Computed values

DFT (r2SCAN) predicts that SrMgPd2Ge2 [P-3m1] has a states at the Fermi level of 0.40 per eV per atom.
hybrid DFT (HSE06) predicts that YIn11N12 [Cm] (carriers: electrons) has a least vertical distance from the electrons' band to the next, near its edge, in HSE06, up to 5 eV of 3.00 eV.
DFT (r2SCAN) predicts that SrIr3Si7 [R-3c] has a unscreened plasma energy of free electrons of 2.21 eV, a least unscreened plasma energy over polarisations of 2.03 eV, a lowest plasmon of 18.42 eV, a sunlight absorbed by an opaque piece of 57 %, a daylight through a 10 nm film of 29 % and a width of hyperbolic range of 0.00 eV.
DFT (r2SCAN) predicts that hexagonal ordered SrZnSn0.5Si0.5 [No. 187] has a shear modulus of 35.0 GPa, a Young's modulus of 84.6 GPa, a Poisson ratio of 0.21, a density of 4.80 g/cm³, a hydrostatic bulk modulus of 46.1 GPa and a universal anisotropy index of 0.42.
DFT (r2SCAN) gives Y2RuZn4 [P4/nmm] a shear modulus of 54.1 GPa, a Young's modulus of 137 GPa, a Poisson ratio of 0.27, a density of 7.12 g/cm³, a hydrostatic bulk modulus of 98.5 GPa and a universal anisotropy index of 0.14.
DFT (r2SCAN) gives the (001) surface plane of orthorhombic BePd3 [No. 63] (terminated by Pd over PdBe) an outer atoms move out from slab middle (Pd) of -0.14 Å.
DFT (r2SCAN) gives Ge3(PO4)F3 [P1] a strongest infrared line of 1061 cm-1, a strongest infrared line's intensity of 1147 km/mol, a total infrared intensity of 7294 km/mol and a highest polar longitudinal frequency of 1119 cm-1.
DFT (r2SCAN) predicts that tetragonal CoCeGe3 [No. 107] has a states at the Fermi level per eV per atom of its element (Ce 5d) of 0.20, a states at the Fermi level per eV per atom of its element (Ce 4f) of 0.81, a states at the Fermi level per eV per atom of its element (Co 3d) of 0.51, a states at the Fermi level per eV per atom of its element (Ge 4s) of 0.034 and a states at the Fermi level per eV per atom of its element (Ge 4p) of 0.16.